First-principles data

With r²SCAN+rVV10 shifted to the HSE06 gap, we obtain for orthorhombic K2LiAsS4 [Fddd] an onset of direct absorption at 1 per μm of 3.33 eV, a calculated onset above band gap of 0.30 eV, an onset of direct absorption at 10 per μm of 3.91 eV, a direct absorption at 589 nm of 0.00 per μm and an efficiency of an ideal solar cell 0.5 μm thick by direct absorption of 2.1 %. With r²SCAN+rVV10 shifted to the HSE06 gap, we obtain for TlAg2InCl6 [R3] an onset of direct absorption at 1 per μm of 3.80 eV, a calculated onset above band gap of 0.30 eV, an onset of direct absorption at 10 per μm of 4.52 eV, a direct absorption at 589 nm of 0.00 per μm and an efficiency of an ideal solar cell 0.5 μm thick by direct absorption of 0.5 %. With r²SCAN+rVV10 shifted to the HSE06 gap, we obtain for monoclinic C16H12Cl2N2S3 [C2/c] an onset of direct absorption at 1 per μm of 3.81 eV, a calculated onset above band gap of 0.06 eV, an onset of direct absorption at 10 per μm of 3.85 eV, a direct absorption at 589 nm of 0.00 per μm and an efficiency of an ideal solar cell 0.5 μm thick by direct absorption of 0.2 %. Calculations on orthorhombic ErCo(CN)6·4H2O [Cmcm] with r²SCAN+rVV10 shifted to the HSE06 gap (remark: 4f levels left out) yield an onset of direct absorption at 1 per μm of 6.96 eV, a calculated onset above band gap of 0.19 eV, an onset of direct absorption at 10 per μm of 7.65 eV, a direct absorption at 589 nm of 0.00 per μm and an efficiency of an ideal solar cell 0.5 μm thick by direct absorption of 0.0 %. Calculations on triclinic KCu4(PO4)3 [P-1] with r²SCAN shifted to the HSE06 gap yield an onset of direct absorption at 1 per μm of 3.83 eV, a calculated onset above band gap of 0.09 eV, an onset of direct absorption at 10 per μm of 4.06 eV, a direct absorption at 589 nm of 0.00 per μm and an efficiency of an ideal solar cell 0.5 μm thick by direct absorption of 0.2 %. Calculations on monoclinic Pb2CdO2ICl [Cm] with r²SCAN shifted to the HSE06 gap+SOC yield an onset of direct absorption at 1 per μm of 2.90 eV, a calculated onset above band gap of 0.22 eV, an onset of direct absorption at 10 per μm of 3.68 eV, a direct absorption at 589 nm of 0.00 per μm and an efficiency of an ideal solar cell 0.5 μm thick by direct absorption of 5.1 %. With r²SCAN+rVV10 shifted to the HSE06 gap, we obtain for trigonal NaLiTeCl6 [P-31c] an onset of direct absorption at 1 per μm of 4.00 eV, a calculated onset above band gap of 0.06 eV, an onset of direct absorption at 10 per μm of 4.00 eV, a direct absorption at 589 nm of 0.00 per μm and an efficiency of an ideal solar cell 0.5 μm thick by direct absorption of 0.0 %. With r²SCAN+rVV10 shifted to the HSE06 gap, we obtain for monoclinic C7H13N3O3 [P2_1] an onset of direct absorption at 1 per μm of 6.55 eV, a calculated onset above band gap of 0.23 eV, an onset of direct absorption at 10 per μm of 6.69 eV, a direct absorption at 589 nm of 0.00 per μm and an efficiency of an ideal solar cell 0.5 μm thick by direct absorption of 0.0 %. Calculations on orthorhombic RbUSbO6 [Imma] with r²SCAN shifted to the HSE06 gap yield an onset of direct absorption at 1 per μm of 4.13 eV, a calculated onset above band gap of 0.80 eV, an onset of direct absorption at 10 per μm of 4.30 eV, a direct absorption at 589 nm of 0.00 per μm and an efficiency of an ideal solar cell 0.5 μm thick by direct absorption of 0.1 %. With r²SCAN+rVV10 shifted to the HSE06 gap, we obtain for orthorhombic CsK2AgS2 [Pnnm] an onset of direct absorption at 1 per μm of 3.78 eV, a calculated onset above band gap of 0.42 eV, an onset of direct absorption at 10 per μm of 3.98 eV, a direct absorption at 589 nm of 0.00 per μm and an efficiency of an ideal solar cell 0.5 μm thick by direct absorption of 0.3 %. Calculations on rhombohedral Na4Pm3SmS8 [R-3m] with r²SCAN shifted to the HSE06 gap (remark: 4f levels left out) yield an onset of direct absorption at 1 per μm of 3.71 eV, a calculated onset above band gap of 0.62 eV, an onset of direct absorption at 10 per μm of 3.77 eV, a direct absorption at 589 nm of 0.00 per μm and an efficiency of an ideal solar cell 0.5 μm thick by direct absorption of 0.4 %. Calculations on KCaAl2F9 [C2221] with r²SCAN shifted to the HSE06 gap yield an onset of direct absorption at 1 per μm of 10.09 eV, a calculated onset above band gap of 0.34 eV, an onset of direct absorption at 10 per μm of 10.72 eV, a direct absorption at 589 nm of 0.00 per μm and an efficiency of an ideal solar cell 0.5 μm thick by direct absorption of 0.0 %.